Within r2SCAN meta-GGA, Bi migration by the vacancy mechanism in SiC in P63mc (4H, on Si's site, paired with a vacancy of Si, charge +1, unpaired electrons: 2) is found to have a highest transition state energy for dopant hopping of 5.03 eV.